Calculated properties

tetragonal Hf2MnPd9 [P4/mmm, No. 123]; DFT-r2SCAN; states at the Fermi level per eV per atom of its element (Hf 5d): 0.26; states at the Fermi level per eV per atom of its element (Mn 3d): 0.17; states at the Fermi level per eV per atom of its element (Pd 4d): 0.21